First-principles data

When Mn₂CoNi (space group P4/mmm, tetragonal) is calculated with r²SCAN, the dip position in the reflection spectrum is 530 nm and the reflectance at the dip is 46 %. We ran r²SCAN on Sc₆FeGe₂ (space group P6̄2m, hexagonal) and found that its dip position in the reflection spectrum is 400 nm and its reflectance at the dip is 38 %. When Y4ScCu5 (space group P4/mmm) is calculated with r²SCAN, the dip position in the reflection spectrum is 410 nm and the reflectance at the dip is 30 %. We ran r²SCAN+rVV10 on rock-salt LaP and found that its dip position in the reflection spectrum is 480 nm and its reflectance at the dip is 29 %. We ran r²SCAN on Ni₂IrPt (space group R3̄m, rhombohedral) and found that its dip position in the reflection spectrum is 460 nm and its reflectance at the dip is 65 %. When Sc6P2N (space group P21/c) is calculated with r²SCAN, the dip position in the reflection spectrum is 440 nm and the reflectance at the dip is 28 %. We ran r²SCAN+rVV10 on La₄BiSb₂As (space group P2/m, monoclinic) and found that its dip position in the reflection spectrum is 600 nm and its reflectance at the dip is 34 %. When ZrCoNiAl (space group F4̄3m, cubic) is calculated with r²SCAN, the dip position in the reflection spectrum is 460 nm and the reflectance at the dip is 38 %. When La₃Ga₄Si₆ (space group P3̄m1, trigonal) is calculated with r²SCAN, the dip position in the reflection spectrum is 530 nm and the reflectance at the dip is 47 %. When TiTa₂Nb (space group P4/mmm, tetragonal) is calculated with r²SCAN, the dip position in the reflection spectrum is 530 nm and the reflectance at the dip is 40 %. We ran r²SCAN on Mg₃Cu₁₃ (space group P4mm, tetragonal) and found that its dip position in the reflection spectrum is 440 nm and its reflectance at the dip is 45 %. When La₃Pd₄Zn₂ (space group C2/m, monoclinic) is calculated with r²SCAN, the dip position in the reflection spectrum is 500 nm and the reflectance at the dip is 41 %. We ran r²SCAN on LiC6 (space group P6/mmm) and found that its dip position in the reflection spectrum is 420 nm and its reflectance at the dip is 6 %. When BaPd2Bi2 (space group P4/nmm) is calculated with r²SCAN+rVV10, the dip position in the reflection spectrum is 510 nm and the reflectance at the dip is 27 %. We ran r²SCAN on Y₂TaPd₉ (space group P4/mmm, tetragonal) and found that its dip position in the reflection spectrum is 450 nm and its reflectance at the dip is 54 %. When Li₂Ta₃N₅ (space group C2/m, monoclinic) is calculated with r²SCAN, the dip position in the reflection spectrum is 460 nm and the reflectance at the dip is 23 %. When Ba2TiNbO6 (space group Fm-3m) is calculated with r²SCAN+U, the dip position in the reflection spectrum is 750 nm and the reflectance at the dip is 1 %. We ran r²SCAN on Zr₃Zn (space group Pm3̄n, cubic) and found that its dip position in the reflection spectrum is 530 nm and its reflectance at the dip is 60 %. When Hf₂ZrIrAu₂Al₃ (space group Amm2, orthorhombic) is calculated with r²SCAN, the dip position in the reflection spectrum is 470 nm and the reflectance at the dip is 44 %. We ran r²SCAN on Ga (space group Cmcm) and found that its dip position in the reflection spectrum is 690 nm and its reflectance at the dip is 78 %. When HfNiRuGa (space group F-43m) is calculated with r²SCAN, the dip position in the reflection spectrum is 560 nm and the reflectance at the dip is 44 %. When YMgIn (space group P63/mmc) is calculated with r²SCAN, the dip position in the reflection spectrum is 490 nm and the reflectance at the dip is 40 %. We ran r²SCAN on Sr₂Pd₄GeSb₃ (space group P4̄m2, tetragonal) and found that its dip position in the reflection spectrum is 430 nm and its reflectance at the dip is 21 %. We ran r²SCAN on La₂Ni₃CuSn₄ (space group P4̄m2, tetragonal) and found that its dip position in the reflection spectrum is 400 nm and its reflectance at the dip is 38 %.